Task: estimate the r2SCAN result for the Pd-Pt-In compound Pd12PtIn3 [P4/mmm, tetragonal].
Answer: unit-cell volume 251.2 Å³ and number of atoms in the cell 16

Task: estimate the r2SCAN+rVV10 result for Rb2RuI2Cl4 [C2/m].
Answer: unit cell volume 556.9 Å³, number of formula units Z 2 and volume per atom 30.94 Å³

Task: estimate the PBEsol result for ordered Cd0.25Hg0.25Zn0.5Se0.125S0.875 [Pm, monoclinic].
Answer: cell volume V 359.5 Å³ and number of atoms in the cell 16

Q: What does HSE06 give for alpha-GeTe [R3m]?
A: The cell volume (hexagonal axes, 6 atoms) is 165.5 Å³.

Q: What does PET-OMat-S (machine-learned potential) give for the Co-Pt-Ni compound Co2PtNi [I4/mmm, tetragonal]?
A: The unit cell volume (Z = 2) is 97.31 Å³.

Q: What does PET-OMAD-S+D3(BJ) (machine-learned potential) give for SrHF [F-43m, cubic]?
A: The cell volume V is 186.4 Å³, the number of atoms in the cell is 12 and the volume per atom is 15.53 Å³.

Task: estimate the r2SCAN result for indium gallium aluminum antimonide (In2GaAlSb4) [P-4m2, tetragonal].
Answer: volume of the conventional unit cell 256.7 Å³ and number of formula units Z 1

Q: What does r2SCAN+U give for Na2AgNiO4 [P2/m]?
A: The volume of the unit cell (8 atoms) is 90.56 Å³ and the volume per atom is 11.32 Å³.

Q: What does r2SCAN give for Li2MgAl5 [I4/mmm]?
A: The cell volume V (16 atoms) is 268.2 Å³ and the volume per atom is 16.76 Å³.

Task: estimate the optB88-vdW result for vacancy-ordered double perovskite Cs2TiBr6.
Answer: conventional cell volume 1227 Å³ and number of formula units Z 4

Q: What does LDA give for B2NP [C2/m]?
A: The cell volume V (Z = 4) is 190.5 Å³ and the volume per atom is 11.90 Å³.

Task: estimate the PET-OMAD-S (machine-learned potential) result for CdGa4As4S [R3m, rhombohedral].
Answer: unit cell volume (hexagonal axes, 30 atoms) 692.3 Å³